Calculated properties

* Ru4PtCu3Al8 (space group Amm2): optPBE-vdW unit cell volume 438.7 Å³, number of atoms in the cell 32
* Cu4Al4S7O32Se (space group Cm, monoclinic): r2SCANh unit cell volume 1208 Å³, number of atoms in the cell 96
* InCl2Br (space group Cm): vdW-DF-cx unit cell volume 455.6 Å³, number of formula units Z 4
* Au2Lu (space group I4/mmm, tetragonal): CHGNet 0.3.0 (machine-learned potential) cell volume V (6 atoms) 123.1 Å³
* Rh2Y3Ge (space group Pnma, orthorhombic): r2SCAN cell volume 526.6 Å³, number of atoms in the cell 24
* Ca2MgNi2 (space group Immm): PBEsol unit cell volume 202.7 Å³, number of atoms in the cell 10
* AlTa (space group P4/nmm, tetragonal): OFR2 cell volume (Z = 2) 68.07 Å³, volume per atom 17.02 Å³
* Ca3CdO4 (space group Pmmm): r2SCAN+D3(BJ)-ATM cell volume 107.4 Å³, number of formula units Z 1